Computed values

compound & symmetry & functional & result \\
\hline
Pd$_{6}$CuAg$_{2}$ & Fmmm & r2SCAN meta-GGA & Drude plasma energy ħΩ_p 5.71 eV; root-mean-square Fermi velocity 5.25 ×10⁵ m/s; ρ·λ 9.37 ×10⁻¹⁶ Ω m²; lowest plasma frequency ω$_{p}$ 5.21 eV; ω$_{p}$,max 6.04 eV; resistivity × MFP along the best axis 8.24 ×10⁻¹⁶ Ω m² \\
CaNi & Pnma & r2SCAN meta-GGA & Drude plasma energy ħΩ_p 2.85 eV; root-mean-square Fermi velocity 4.28 ×10⁵ m/s; ρ·λ 27.2 ×10⁻¹⁶ Ω m²; lowest plasma frequency ω$_{p}$ 2.46 eV; ω$_{p}$,max 3.36 eV; resistivity × MFP along the best axis 17.6 ×10⁻¹⁶ Ω m² \\
Fe4CeAs12 & Im-3 & r2SCAN meta-GGA & Drude plasma energy ħΩ_p 0.28 eV; root-mean-square Fermi velocity 1.03 ×10⁵ m/s; ρ·λ 878 ×10⁻¹⁶ Ω m²; current spin polarization 100 % \\
Zr$_{2}$RuAl$_{3}$ & R$\bar{3}$m & r2SCAN meta-GGA & Drude plasma energy ħΩ_p 3.57 eV; root-mean-square Fermi velocity 3.14 ×10⁵ m/s; ρ·λ 13.5 ×10⁻¹⁶ Ω m²; lowest plasma frequency ω$_{p}$ 3.19 eV; ω$_{p}$,max 4.22 eV; resistivity × MFP along the best axis 10.6 ×10⁻¹⁶ Ω m² \\
HfZr$_{2}$NiPd$_{3}$As$_{4}$ & Pm & r2SCAN meta-GGA & Drude plasma energy ħΩ_p 1.01 eV; root-mean-square Fermi velocity 2.69 ×10⁵ m/s; ρ·λ 138 ×10⁻¹⁶ Ω m²; lowest plasma frequency ω$_{p}$ 0.77 eV; ω$_{p}$,max 1.14 eV; resistivity × MFP along the best axis 102 ×10⁻¹⁶ Ω m² \\
Ag9In4 & P-43m & r2SCAN meta-GGA & Drude plasma energy ħΩ_p 4.54 eV; root-mean-square Fermi velocity 9.24 ×10⁵ m/s; ρ·λ 23.5 ×10⁻¹⁶ Ω m² \\
Y3Ni8Pd & R3m & r2SCAN meta-GGA & Drude plasma energy ħΩ_p 2.42 eV; root-mean-square Fermi velocity 1.91 ×10⁵ m/s; ρ·λ 18.6 ×10⁻¹⁶ Ω m²; lowest plasma frequency ω$_{p}$ 2.29 eV; ω$_{p}$,max 2.48 eV; resistivity × MFP along the best axis 18.0 ×10⁻¹⁶ Ω m² \\
Pt6Cu5Au & Immm & r2SCAN meta-GGA & Drude plasma energy ħΩ_p 5.59 eV; root-mean-square Fermi velocity 4.44 ×10⁵ m/s; ρ·λ 8.52 ×10⁻¹⁶ Ω m²; lowest plasma frequency ω$_{p}$ 5.22 eV; ω$_{p}$,max 5.83 eV; resistivity × MFP along the best axis 7.70 ×10⁻¹⁶ Ω m² \\
In$_{4}$Ga$_{5}$ & I4/mmm & r2SCAN meta-GGA & Drude plasma energy ħΩ_p 9.05 eV; root-mean-square Fermi velocity 13.5 ×10⁵ m/s; ρ·λ 8.44 ×10⁻¹⁶ Ω m²; lowest plasma frequency ω$_{p}$ 8.83 eV; ω$_{p}$,max 9.46 eV; resistivity × MFP along the best axis 7.76 ×10⁻¹⁶ Ω m² \\
Sr$_{3}$Pd$_{5}$Al$_{6}$ & Pmmn & r2SCAN meta-GGA & Drude plasma energy ħΩ_p 3.90 eV; root-mean-square Fermi velocity 4.99 ×10⁵ m/s; ρ·λ 17.6 ×10⁻¹⁶ Ω m²; lowest plasma frequency ω$_{p}$ 2.10 eV; ω$_{p}$,max 4.90 eV; resistivity × MFP along the best axis 11.5 ×10⁻¹⁶ Ω m² \\
PtZn$_{5}$ & C2/m & r2SCAN meta-GGA & Drude plasma energy ħΩ_p 7.58 eV; root-mean-square Fermi velocity 11.9 ×10⁵ m/s; ρ·λ 10.4 ×10⁻¹⁶ Ω m²; lowest plasma frequency ω$_{p}$ 7.12 eV; ω$_{p}$,max 8.10 eV; resistivity × MFP along the best axis 9.32 ×10⁻¹⁶ Ω m² \\
HfTi5N4 & C2/m & r2SCAN meta-GGA & Drude plasma energy ħΩ_p 3.14 eV; root-mean-square Fermi velocity 2.94 ×10⁵ m/s; ρ·λ 15.4 ×10⁻¹⁶ Ω m²; lowest plasma frequency ω$_{p}$ 2.52 eV; ω$_{p}$,max 3.61 eV; resistivity × MFP along the best axis 11.5 ×10⁻¹⁶ Ω m² \\
Ca6Pd5Ag & Cmmm & r2SCAN meta-GGA & Drude plasma energy ħΩ_p 4.39 eV; root-mean-square Fermi velocity 7.61 ×10⁵ m/s; ρ·λ 21.0 ×10⁻¹⁶ Ω m²; lowest plasma frequency ω$_{p}$ 4.32 eV; ω$_{p}$,max 4.48 eV; resistivity × MFP along the best axis 20.3 ×10⁻¹⁶ Ω m² \\
Ti2Pd2Sn & Cmcm & r2SCAN meta-GGA & Drude plasma energy ħΩ_p 3.73 eV; root-mean-square Fermi velocity 4.20 ×10⁵ m/s; ρ·λ 16.0 ×10⁻¹⁶ Ω m²; lowest plasma frequency ω$_{p}$ 2.57 eV; ω$_{p}$,max 4.86 eV; resistivity × MFP along the best axis 9.95 ×10⁻¹⁶ Ω m² \\
YMg3Ni & P21/m & r2SCAN meta-GGA & Drude plasma energy ħΩ_p 3.39 eV; root-mean-square Fermi velocity 4.77 ×10⁵ m/s; ρ·λ 21.9 ×10⁻¹⁶ Ω m²; lowest plasma frequency ω$_{p}$ 2.88 eV; ω$_{p}$,max 3.97 eV; resistivity × MFP along the best axis 16.8 ×10⁻¹⁶ Ω m² \\
SrCaPd$_{4}$ & F$\bar{4}$3m & r2SCAN meta-GGA & Drude plasma energy ħΩ_p 3.16 eV; root-mean-square Fermi velocity 4.11 ×10⁵ m/s; ρ·λ 23.5 ×10⁻¹⁶ Ω m² \\
ScRhZn & P-62m & r2SCAN meta-GGA & Drude plasma energy ħΩ_p 2.99 eV; root-mean-square Fermi velocity 2.78 ×10⁵ m/s; ρ·λ 17.0 ×10⁻¹⁶ Ω m²; lowest plasma frequency ω$_{p}$ 2.86 eV; ω$_{p}$,max 3.22 eV; resistivity × MFP along the best axis 15.0 ×10⁻¹⁶ Ω m² \\
Cu$_{6}$AgSn & P$\bar{6}$m2 & r2SCAN meta-GGA & Drude plasma energy ħΩ_p 6.29 eV; root-mean-square Fermi velocity 8.66 ×10⁵ m/s; ρ·λ 11.8 ×10⁻¹⁶ Ω m²; lowest plasma frequency ω$_{p}$ 5.56 eV; ω$_{p}$,max 7.53 eV; resistivity × MFP along the best axis 8.34 ×10⁻¹⁶ Ω m² \\
LaPt$_{4}$GaAl$_{2}$ & R$\bar{3}$m & r2SCAN meta-GGA & Drude plasma energy ħΩ_p 4.70 eV; root-mean-square Fermi velocity 7.90 ×10⁵ m/s; ρ·λ 18.7 ×10⁻¹⁶ Ω m²; lowest plasma frequency ω$_{p}$ 2.68 eV; ω$_{p}$,max 5.43 eV; resistivity × MFP along the best axis 14.1 ×10⁻¹⁶ Ω m² \\
Y$_{2}$Pt$_{3}$Ge & R$\bar{3}$m & r2SCAN meta-GGA & Drude plasma energy ħΩ_p 4.52 eV; root-mean-square Fermi velocity 6.58 ×10⁵ m/s; ρ·λ 17.0 ×10⁻¹⁶ Ω m²; lowest plasma frequency ω$_{p}$ 3.44 eV; ω$_{p}$,max 6.13 eV; resistivity × MFP along the best axis 10.1 ×10⁻¹⁶ Ω m² \\
Pd6SnSbTe & I4mm & r2SCAN meta-GGA & Drude plasma energy ħΩ_p 3.57 eV; root-mean-square Fermi velocity 5.65 ×10⁵ m/s; ρ·λ 22.5 ×10⁻¹⁶ Ω m²; lowest plasma frequency ω$_{p}$ 2.09 eV; ω$_{p}$,max 4.12 eV; resistivity × MFP along the best axis 17.2 ×10⁻¹⁶ Ω m² \\
Ba2FeReO6 & I4/mmm & r²SCAN+U & Drude plasma energy ħΩ_p 1.69 eV; root-mean-square Fermi velocity 2.22 ×10⁵ m/s; ρ·λ 41.9 ×10⁻¹⁶ Ω m²; lowest plasma frequency ω$_{p}$ 1.51 eV; ω$_{p}$,max 2.02 eV; resistivity × MFP along the best axis 29.6 ×10⁻¹⁶ Ω m² \\
Zr$_{6}$NbIr$_{5}$ & Cmmm & r2SCAN meta-GGA & Drude plasma energy ħΩ_p 4.24 eV; root-mean-square Fermi velocity 5.09 ×10⁵ m/s; ρ·λ 14.4 ×10⁻¹⁶ Ω m²; lowest plasma frequency ω$_{p}$ 3.91 eV; ω$_{p}$,max 4.80 eV; resistivity × MFP along the best axis 11.6 ×10⁻¹⁶ Ω m² \\
B2 MnZn & - & r2SCAN meta-GGA & Drude plasma energy ħΩ_p 4.24 eV; root-mean-square Fermi velocity 5.07 ×10⁵ m/s; ρ·λ 14.1 ×10⁻¹⁶ Ω m² \\
LaNiCu$_{2}$Al$_{4}$ & R$\bar{3}$m & r2SCAN meta-GGA & Drude plasma energy ħΩ_p 4.94 eV; root-mean-square Fermi velocity 6.59 ×10⁵ m/s; ρ·λ 13.7 ×10⁻¹⁶ Ω m²; lowest plasma frequency ω$_{p}$ 2.95 eV; ω$_{p}$,max 5.68 eV; resistivity × MFP along the best axis 10.7 ×10⁻¹⁶ Ω m² \\
CuPd2PtO6 & Cmmm & r²SCAN+U & Drude plasma energy ħΩ_p 1.72 eV; root-mean-square Fermi velocity 2.88 ×10⁵ m/s; ρ·λ 51.1 ×10⁻¹⁶ Ω m²; lowest plasma frequency ω$_{p}$ 0.69 eV; ω$_{p}$,max 2.60 eV; resistivity × MFP along the best axis 24.5 ×10⁻¹⁶ Ω m² \\
Y$_{4}$Cu$_{3}$Zn & Pmmm & r2SCAN meta-GGA & Drude plasma energy ħΩ_p 4.13 eV; root-mean-square Fermi velocity 5.01 ×10⁵ m/s; ρ·λ 15.2 ×10⁻¹⁶ Ω m²; lowest plasma frequency ω$_{p}$ 3.83 eV; ω$_{p}$,max 4.58 eV; resistivity × MFP along the best axis 12.1 ×10⁻¹⁶ Ω m² \\
Rh$_{5}$AuGa$_{4}$ & P4/mmm & r2SCAN meta-GGA & Drude plasma energy ħΩ_p 4.13 eV; root-mean-square Fermi velocity 5.49 ×10⁵ m/s; ρ·λ 18.0 ×10⁻¹⁶ Ω m²; lowest plasma frequency ω$_{p}$ 3.19 eV; ω$_{p}$,max 4.52 eV; resistivity × MFP along the best axis 15.2 ×10⁻¹⁶ Ω m² \\
TiPd$_{5}$ & Cmmm & r2SCAN meta-GGA & Drude plasma energy ħΩ_p 4.05 eV; root-mean-square Fermi velocity 4.50 ×10⁵ m/s; ρ·λ 15.1 ×10⁻¹⁶ Ω m²; lowest plasma frequency ω$_{p}$ 3.69 eV; ω$_{p}$,max 4.26 eV; resistivity × MFP along the best axis 14.0 ×10⁻¹⁶ Ω m² \\
Mg$_{3}$Cu$_{2}$ & R$\bar{3}$ & r2SCAN meta-GGA & Drude plasma energy ħΩ_p 5.82 eV; root-mean-square Fermi velocity 8.19 ×10⁵ m/s; ρ·λ 12.5 ×10⁻¹⁶ Ω m²; lowest plasma frequency ω$_{p}$ 5.43 eV; ω$_{p}$,max 6.54 eV; resistivity × MFP along the best axis 10.3 ×10⁻¹⁶ Ω m² \\
Ac$_{4}$Ir$_{2}$S & R$\bar{3}$m & r²SCAN+rVV10 & Drude plasma energy ħΩ_p 0.66 eV; root-mean-square Fermi velocity 2.19 ×10⁵ m/s; ρ·λ 272 ×10⁻¹⁶ Ω m²; lowest plasma frequency ω$_{p}$ 0.42 eV; ω$_{p}$,max 0.75 eV; resistivity × MFP along the best axis 218 ×10⁻¹⁶ Ω m² \\
Sc$_{2}$ZrNi$_{3}$ & Cmmm & r2SCAN meta-GGA & Drude plasma energy ħΩ_p 5.18 eV; root-mean-square Fermi velocity 4.67 ×10⁵ m/s; ρ·λ 8.99 ×10⁻¹⁶ Ω m²; lowest plasma frequency ω$_{p}$ 4.72 eV; ω$_{p}$,max 5.45 eV; resistivity × MFP along the best axis 8.24 ×10⁻¹⁶ Ω m² \\